Compound & Space group & Case & Theory & Remark & Result \\
\hline
LiTaCoGa & F-43m & (110) surface, 4.1 Å film & PBEsol+DMFT & - & electronic heat capacity coefficient 13.800 mJ/(mol K²) \\
V4CoGaC2 & P-6m2 & - & r2SCAN & - & E_hull 84 meV/atom; cohesive energy 5.63 eV/atom; density of states at the Fermi level 0.44 per eV per atom; unenhanced Sommerfeld coefficient γ 8.32 mJ/(mol K²); ρ 6.56 g/cc \\
Ba2CaCu3F14 & C2/c & - & r2SCAN & - & heat capacity at 50 K and constant volume 90 J/(mol K); heat capacity at 100 K and constant volume 220 J/(mol K); heat capacity at 200 K and constant volume 370 J/(mol K); heat capacity at 298 K and constant volume 430 J/(mol K); heat capacity at 600 K and constant volume 480 J/(mol K); heat capacity at 1000 K and constant volume 492 J/(mol K) \\
HoNiAl4 & Cmcm & - & r2SCAN & - & E_hull 0.0 meV/atom; density of states at the Fermi level 0.32 per eV per atom; unenhanced Sommerfeld coefficient γ 4.50 mJ/(mol K²); ρ 5.44 g/cc \\
KCu2SnF8 & P-1 & - & r2SCAN & - & E_hull 88 meV/atom; cohesive energy 3.86 eV/atom; density of states at the Fermi level 0.35 per eV per atom; unenhanced Sommerfeld coefficient γ 10.0 mJ/(mol K²); ρ 4.05 g/cc; SOC-corrected formation energy -2.281 eV/atom \\
Pt5AgSi & P4/mmm & - & r2SCAN & - & heat capacity at 50 K and constant volume 73.5 J/(mol K); heat capacity at 100 K and constant volume 125.3 J/(mol K); heat capacity at 200 K and constant volume 156.8 J/(mol K); heat capacity at 298 K and constant volume 165.9 J/(mol K); heat capacity at 600 K and constant volume 172.2 J/(mol K); heat capacity at 1000 K and constant volume 173.6 J/(mol K) \\
Mg6Pd2Pt & P-3m1 & - & r2SCAN & - & E_hull 74 meV/atom; cohesive energy 3.22 eV/atom; density of states at the Fermi level 0.34 per eV per atom; unenhanced Sommerfeld coefficient γ 7.11 mJ/(mol K²); ρ 5.84 g/cc; SOC-corrected formation energy -0.525 eV/atom \\
Ti2CuSi2 & C2/m & - & r2SCAN & - & E_hull 33 meV/atom; cohesive energy 5.15 eV/atom; density of states at the Fermi level 0.51 per eV per atom; unenhanced Sommerfeld coefficient γ 6.00 mJ/(mol K²); ρ 5.06 g/cc \\
Sr2SiO3Cl2 & I4/m & - & r2SCAN & - & vibrational entropy at 50 K 22.4 J/(mol K); vibrational entropy at 100 K 69.6 J/(mol K); vibrational entropy at 200 K 150.4 J/(mol K); vibrational entropy at 298 K 210.4 J/(mol K); vibrational entropy at 600 K 331.2 J/(mol K); vibrational entropy at 1000 K 428.0 J/(mol K) \\
FeSnRuO6 & P4_2nm & - & r2SCAN & - & E_hull 42 meV/atom; cohesive energy 4.94 eV/atom; density of states at the Fermi level 0.04 per eV per atom; unenhanced Sommerfeld coefficient γ 0.81 mJ/(mol K²); ρ 6.23 g/cc; SOC-corrected formation energy -1.462 eV/atom \\
YCuIn4 & Cmcm & - & r2SCAN & - & E_hull 60 meV/atom; cohesive energy 3.25 eV/atom; density of states at the Fermi level 0.36 per eV per atom; unenhanced Sommerfeld coefficient γ 5.10 mJ/(mol K²); ρ 7.52 g/cc \\
Ni3Cu4(001) surface & C2/m & 10.4 Å film & PBEsol+DMFT & - & electronic heat capacity coefficient 48.440 mJ/(mol K²) \\
Ba3GeS5 & Pnma & - & r2SCAN+rVV10 & - & vibrational entropy at 50 K 46.8 J/(mol K); vibrational entropy at 100 K 126.9 J/(mol K); vibrational entropy at 200 K 246.6 J/(mol K); vibrational entropy at 298 K 326.7 J/(mol K); vibrational entropy at 600 K 477.9 J/(mol K); vibrational entropy at 1000 K 591.3 J/(mol K) \\
AgTi4Se8 & F-43m & - & r2SCAN & - & E_hull 47 meV/atom; cohesive energy 4.37 eV/atom; density of states at the Fermi level 0.22 per eV per atom; unenhanced Sommerfeld coefficient γ 6.8 mJ/(mol K²); ρ 5.14 g/cc \\
RuIr2Te6 & C2/m & - & r2SCAN & - & E_hull 16 meV/atom; cohesive energy 4.14 eV/atom; density of states at the Fermi level 0.14 per eV per atom; unenhanced Sommerfeld coefficient γ 3.06 mJ/(mol K²); ρ 9.61 g/cc; SOC-corrected formation energy -0.332 eV/atom \\
co-substituted Pd2Ga (Ni on 8/16 Pd sites, Pb on 2/8 Ga sites) & - & - & r2SCAN & it fails the test of stability & volumetric change from elements to compound -11.8 %; ΔHf -0.333 eV/atom; energy above the convex hull of competing phases 0.097 eV/atom \\
VSe2 & P63mc & - & PBEsol+DMFT & - & electronic heat capacity coefficient 13.173 mJ/(mol K²) \\
Ti2Pd2Cu2InGa & P-4m2 & - & r2SCAN & - & E_hull 27 meV/atom; cohesive energy 4.26 eV/atom; density of states at the Fermi level 0.47 per eV per atom; unenhanced Sommerfeld coefficient γ 8.88 mJ/(mol K²); ρ 8.62 g/cc \\
Hf3Zr5N2 & Ibam & - & r2SCAN & - & E_hull 110 meV/atom; cohesive energy 6.44 eV/atom; density of states at the Fermi level 0.83 per eV per atom; unenhanced Sommerfeld coefficient γ 19.5 mJ/(mol K²); ρ 9.02 g/cc; SOC-corrected formation energy -0.733 eV/atom \\
Pb2YSbO6 & C2/c & - & r2SCAN & - & heat capacity at 50 K and constant volume 56 J/(mol K); heat capacity at 100 K and constant volume 110 J/(mol K); heat capacity at 200 K and constant volume 175 J/(mol K); heat capacity at 298 K and constant volume 206 J/(mol K); heat capacity at 600 K and constant volume 236 J/(mol K); heat capacity at 1000 K and constant volume 244 J/(mol K) \\
MgNiGaO4 & Imma & +1% biaxial strain in the (100) plane, other dimensions held & PBEsol+DMFT & - & electronic heat capacity coefficient 26.852 mJ/(mol K²) \\
HfIrCoIn & F-43m & - & PBEsol+DMFT & - & electronic heat capacity coefficient 22.788 mJ/(mol K²) \\
Hf2Ti2O & P4/mmm & +1% uniaxial strain along [110] & PBEsol+DMFT & - & electronic heat capacity coefficient 9.790 mJ/(mol K²) \\
La2AgZn4Si3 & P-4m2 & - & r2SCAN & - & E_hull 42 meV/atom; cohesive energy 3.53 eV/atom; density of states at the Fermi level 0.24 per eV per atom; unenhanced Sommerfeld coefficient γ 5.6 mJ/(mol K²); ρ 6.40 g/cc \\
Ba3MnRu2O9 & P-3m1 & - & r2SCAN+U & - & vibrational entropy at 50 K 24 J/(mol K); vibrational entropy at 100 K 94 J/(mol K); vibrational entropy at 200 K 237 J/(mol K); vibrational entropy at 298 K 351 J/(mol K); vibrational entropy at 600 K 585 J/(mol K); vibrational entropy at 1000 K 770 J/(mol K) \\
SrGa2Te4 & Cccm & - & r2SCAN+rVV10 & - & heat capacity at 50 K and constant volume 85.4 J/(mol K); heat capacity at 100 K and constant volume 135.8 J/(mol K); heat capacity at 200 K and constant volume 162.4 J/(mol K); heat capacity at 298 K and constant volume 168.7 J/(mol K); heat capacity at 600 K and constant volume 172.9 J/(mol K); heat capacity at 1000 K and constant volume 174.3 J/(mol K) \\
Ba5Sr6 & Immm & - & r2SCAN & - & E_hull 71 meV/atom; cohesive energy 1.85 eV/atom; density of states at the Fermi level 0.82 per eV per atom; unenhanced Sommerfeld coefficient γ 21.2 mJ/(mol K²); ρ 2.90 g/cc \\
Mn3CoSi & P213 & - & PBEsol+DMFT & - & electronic heat capacity coefficient 79.70 mJ/(mol K²) \\
Ba3GaSb & C2/m & - & r2SCAN+rVV10 & - & E_hull 88 meV/atom; cohesive energy 3.29 eV/atom; density of states at the Fermi level 0.18 per eV per atom; unenhanced Sommerfeld coefficient γ 2.15 mJ/(mol K²); ρ 4.91 g/cc; SOC-corrected formation energy -0.793 eV/atom \\
BaSc2Sn3 & C2/m & - & PET-OMat, harmonic, at constant volume, on a structure that the potential relaxed and DFT didn't & - & harmonic vibrational heat capacity at T = 298 K using a machine-learning force field (MLFF) 144.6 J/(mol K) \\
Ca3Pt2As3 & Cmcm & - & r2SCAN & - & E_hull 35 meV/atom; cohesive energy 4.43 eV/atom; density of states at the Fermi level 0.24 per eV per atom; unenhanced Sommerfeld coefficient γ 4.48 mJ/(mol K²); ρ 6.97 g/cc; SOC-corrected formation energy -1.134 eV/atom \\
BiGeTe3 & C2/m & - & r2SCAN+rVV10 & - & E_hull 86 meV/atom; cohesive energy 2.93 eV/atom; density of states at the Fermi level 0.05 per eV per atom; unenhanced Sommerfeld coefficient γ 0.60 mJ/(mol K²); ρ 6.87 g/cc; SOC-corrected formation energy -0.067 eV/atom \\